Computed values

| formula | symmetry | theory | remark | result |
|---|---|---|---|---|
| Zr2RuN3 | P-3m1, no. 164 | WC | - | cell volume V 66.16 Å³; number of formula units Z 1 |
| C7H3F2P | P21/m, no. 11 | SevenNet-l3i5+D3(BJ) (machine-learned potential) | doubtful: it relaxed to a cell whose proportions differ from the given one's by over 8% | cell volume V (Z = 2) 321.3 Å³; volume per atom 12.36 Å³ |
| Mo3Ir2NiSi3 | P3m1, no. 156 | r²SCAN | - | cell volume V (9 atoms) 143.1 Å³; volume per atom 15.89 Å³ |
| VOF | Pnma, no. 62 | r²SCAN | - | cell volume V (12 atoms) 117.9 Å³ |
| K2NiF4-type K2MgF4 | - | r²SCAN | - | cell volume V 205.8 Å³; number of formula units Z 2; volume per atom 14.70 Å³ |
| Au3InBi2 | R-3m | r2SCAN+rVV10 | - | cell volume V (hexagonal axes) 401.4 Å³; number of formula units Z 3 |
| ordered Ba2SnTe2.8S1.2 | Pm, no. 6 | r2SCAN+rVV10 | - | cell volume V (70 atoms) 2601 Å³; volume per atom 37.16 Å³ |
| Nb3MoCN3 | Pmm2, no. 25 | GGA-PBE | - | cell volume V (8 atoms) 86.36 Å³ |
| Mg6Te5Se | C2/m, no. 12 | SevenNet-0 (machine-learned potential) | - | cell volume V (24 atoms) 617.0 Å³ |
| KCu4Sb2 | R-3m, no. 166 | r²SCAN | - | cell volume V (hexagonal axes, Z = 3) 433.4 Å³; volume per atom 20.64 Å³ |
| Cs2PdI6 | I4/mmm | GGA-PBE | - | cell volume V (Z = 2) 796.6 Å³ |
| ordered Hf0.25Zr0.25Ti0.5O2 | Pm, no. 6 | GGA-PBE | - | cell volume V (12 atoms) 141.3 Å³ |
| Th3MnSi5 | P6/mmm, no. 191 | r²SCAN | - | cell volume V 739.4 Å³; number of formula units Z 4 |
| NaAlO2 | P63/mmc, no. 194 | PET-MAD-S 1.6+D3(BJ) (machine-learned potential) | - | cell volume V 88.10 Å³; number of formula units Z 2 |
| sillenite Bi12TiO20 | - | r²SCAN | - | cell volume V (66 atoms) 1067 Å³ |
| LiCrTeS | I41md, no. 109 | GGA-PBE | - | cell volume V 611.2 Å³; number of atoms in the cell 32 |
| AgBiGe2P4 | I-4, no. 82 | GGA-PBE | - | cell volume V 386.0 Å³; number of atoms in the cell 16; volume per atom 24.12 Å³ |
| GeSiO4 | Cmmm | RPBE+U | - | cell volume V 108.8 Å³; number of formula units Z 2 |
| NbSb | P-6m2, no. 187 | r2SCAN+rVV10 | - | cell volume V 42.00 Å³; number of atoms in the cell 2 |
| Ruddlesden-Popper Sr2HfO4 | I4/mmm, no. 139 | PET-OMat-S (machine-learned potential) | - | cell volume V (14 atoms) 217.0 Å³; volume per atom 15.50 Å³ |
| Zr4PtZn | Cmmm | HSE06 | - | cell volume V (Z = 2) 243.0 Å³; volume per atom 20.25 Å³ |
| Zr2N | P42/mnm | r²SCAN | - | cell volume V (6 atoms) 96.90 Å³; volume per atom 16.15 Å³ |
| Ho3Ni11C4 | P6/mmm, no. 191 | GGA-PBE | - | cell volume V (18 atoms) 209.2 Å³ |
| NaIF2 | P63/mmc, no. 194 | r²SCAN | - | cell volume V 166.8 Å³; number of formula units Z 2; volume per atom 20.85 Å³ |